First-principles data

Formula; Space group; Method; Remark; Result
Na2TiO3; Cmc21; r2SCAN; -; conventional cell volume (Z = 4) 346.8 Å³
ScPd4AlGa2; P4/mmm, tetragonal; PBEsol; -; "cell volume 119.1 Å³; number of atoms in the cell 8; volume per atom 14.89 Å³"
TaCuAl; P4/nmm, tetragonal; PET-OMat-S (machine-learned potential); -; "cell volume V 93.90 Å³; number of formula units Z 2"
BaAgGaGe2; I-4m2, tetragonal; LDA; -; "unit-cell volume 217.5 Å³; number of atoms in the cell 10"
CdZnO2; P3m1, trigonal; r2SCAN+D4; -; "unit cell volume 55.13 Å³; number of formula units Z 1"
TiPtSi2; Pmn21; PBEsol; -; "volume of the unit cell 121.0 Å³; number of atoms in the cell 8"
Ge3As4; Fd-3m, cubic; rev-vdW-DF2; -; "unit cell volume 1291 Å³; number of atoms in the cell 56"
SrMgRh2N2; P4/mmm; HSE06; -; unit cell volume (Z = 1) 97.73 Å³
CsMn2F6; Pmmm; r2SCAN+U; -; "volume of the conventional unit cell 141.1 Å³; number of atoms in the cell 9"
CrNi2Al3; P4/mmm, tetragonal; PBEsol; not the ground state; "unit cell volume 73.46 Å³; number of formula units Z 1"
Ni6Zn2Ga3Al; P3m1; r2SCAN; -; cell volume V (12 atoms) 141.2 Å³
InAl2AsBi2; Cm, monoclinic; PET-OMAD-S (machine-learned potential); -; "unit-cell volume 363.4 Å³; number of formula units Z 2"
ordered Al0.25Ga0.75N; Pmm2, orthorhombic; HSE06; -; "conventional cell volume 88.97 Å³; number of atoms in the cell 8"
ScMn2Pd9; P4/mmm, tetragonal; r2SCAN; -; "unit-cell volume 181.6 Å³; number of formula units Z 1; volume per atom 15.13 Å³"
Cu4O3; I41/amd; r2SCAN; -; "unit cell volume (28 atoms) 331.6 Å³; volume per atom 11.84 Å³"
MgIn8; I4/mmm, tetragonal; r2SCAN; -; "cell volume 456.7 Å³; number of formula units Z 2"
CaAgTe2; P2_1, monoclinic; r2SCAN; -; "unit cell volume 1490 Å³; number of formula units Z 12"
Sr5Ga5Pb; P-6m2, hexagonal; PBEsol; -; "unit-cell volume 296.7 Å³; number of atoms in the cell 11; volume per atom 26.97 Å³"
Sr4RhAu; P4/mmm, tetragonal; PET-OMat-S (machine-learned potential); -; "unit cell volume 212.0 Å³; number of atoms in the cell 6"
Mn2Pt5Zn; Pbam, orthorhombic; r2SCAN; -; "unit cell volume 235.7 Å³; number of atoms in the cell 16; volume per atom 14.73 Å³"
MnPt5; Cmmm, orthorhombic; PBEsol; -; "unit cell volume 176.4 Å³; number of atoms in the cell 12; volume per atom 14.70 Å³"
MgCd2Hg2Se5; R3m, rhombohedral; BEEF-vdW; -; "volume of the conventional unit cell (hexagonal axes) 911.4 Å³; number of atoms in the cell 30"
SrCaSi; P-62m, hexagonal; PET-MAD-S 1.6 (machine-learned potential); -; unit cell volume (9 atoms) 272.5 Å³
TaNb2Mo3; Amm2, orthorhombic; PBEsol; -; "cell volume V 195.8 Å³; number of atoms in the cell 12; volume per atom 16.32 Å³"